{"compound": "V₂SiMoC₄", "space_group": "P3m1, trigonal", "system": "(0001) plane strained biaxially by -1.5%", "method": "DFT (PBEsol)", "lowest zone-center optical phonon frequency (negative if imaginary) [cm⁻¹]": 64.30}
{"compound": "PdGeTe₄", "space_group": "P2/m, monoclinic", "method": "rVV10", "remark": "doubtful: it relaxed to a cell whose proportions differ from the given one's by over 8%", "lowest zone-center optical phonon frequency (negative if imaginary) [cm⁻¹]": 58.65}
{"compound": "Al₃P₂As", "space_group": "P3m1, trigonal", "method": "PET-OMAD-S (machine-learned potential)", "lowest zone-center optical phonon frequency (negative if imaginary) [cm⁻¹]": 71.09, "average lattice thermal conductivity at 300 K [W/m·K]": 43.49, "300 K lattice thermal conductivity (LTC) transverse to the c axis [W/m·K]": 49.87, "lattice contribution to the c-axis thermal conductivity at 300 K [W/m·K]": 30.74, "direction-averaged lattice contribution to the thermal conductivity at 300 K with every element isotopically pure [W/m·K]": 43.49}
{"compound": "ZrMoSe₂Te₂", "space_group": "P3m1, trigonal", "method": "r²SCAN+rVV10", "lowest zone-center optical phonon frequency (negative if imaginary) [cm⁻¹]": 27.29}